DFT results

ZrGa2-type TiAl₂; r²SCAN; magnetic moment per formula unit 0.00 μB
CuHf2O5 in P21; r²SCAN; net magnetic moment 0.00 μB per formula unit
rhombohedral KNi₃TlS₂ in #166; r²SCAN (remark: the magnetic order is undecided); total magnetic moment 0.10 μB/formula unit
tetragonal manganese silicon phosphide in #122; r²SCAN; total spin moment 0.00 μB/formula unit
gupeiite (triiron silicide); vdW-DF2; net magnetic moment per formula unit 5.0 μB
orthorhombic vanadium ferrite in #74; r²SCAN+U; total magnetic moment per formula unit 1.00 μB
tetragonal CsFeO₂ in #138; r²SCAN+U; magnetic moment per formula unit 0.00 μB
hexagonal Ca₅Sb₃F in #193; r²SCAN; total magnetic moment 0.00 μB per formula unit
orthorhombic Pt₅In₂ in #66; r²SCAN; net magnetic moment per formula unit 0.00 μB
tetragonal Cu₄TiS₄ in #121; r²SCANh; total spin moment 0.00 μB/formula unit
monoclinic SnGeTeSe in #8; r²SCAN; total magnetic moment 0.00 μB/formula unit
CuZnO2 in P-6m2; revPBE (remark: doubtful); total magnetic moment per formula unit 0.00 μB